{"compound": "monoclinic C₈H₆CdClN₃O₃S", "space_group": "P2₁, #4", "system": "electrons as charge carriers", "method": "r2SCAN + spin-orbit coupling", "remark": "The electrons are so heavy that they may hop rather than move in bands, which the calculation assumes", "Seebeck coefficient α for a doping density of 1e+18/cm³ at 300 K [uV/K]": -765, "Seebeck coefficient α for a doping density of 1e+19/cm³ at 300 K [uV/K]": -566, "Seebeck coefficient α for a doping density of 1e+20/cm³ at 300 K [uV/K]": -368, "Seebeck coefficient α for a doping density of 1e+21/cm³ at 300 K [uV/K]": -164}
{"compound": "ferroelectric CsH₂PO₄", "system": "electrons as charge carriers", "method": "HSE06 + spin-orbit coupling", "Seebeck coefficient α for a doping density of 1e+18/cm³ at 300 K [uV/K]": -397, "Seebeck coefficient α for a doping density of 1e+19/cm³ at 300 K [uV/K]": -207, "Seebeck coefficient α for a doping density of 1e+20/cm³ at 300 K [uV/K]": -65}